Simulation summary

ordered In0.875Al0.125As in F-43m | r²SCAN+rVV10 and r²SCAN | Fröhlich polaron constant α of conduction electrons: 0.058 | polaron binding energy E_pol (electron): 1.7 meV | m*_pol (electron): 0.030 m_e | Frohlich coupling strength for holes: 0.228 | stabilisation energy of the hole polaron: 6.8 meV
SrVO2(PO4) in P21/c | DFT-r2SCAN | Fröhlich polaron constant α of conduction electrons: 11.0 | Frohlich coupling strength for holes: 7.42 | average ħω_LO: 53 meV
ilmenite ZnSnO3 | DFT-r2SCAN | Fröhlich polaron constant α of conduction electrons: 1.14 | polaron binding energy E_pol (electron): 74 meV | m*_pol (electron): 0.28 m_e | Frohlich coupling strength for holes: 4.45 | stabilisation energy of the hole polaron: 308 meV | average ħω_LO: 64 meV
SrAl12O19 in P63mc | DFT-r2SCAN | Fröhlich polaron constant α of conduction electrons: 1.98 | polaron binding energy E_pol (electron): 179 meV | m*_pol (electron): 0.66 m_e | average ħω_LO: 88 meV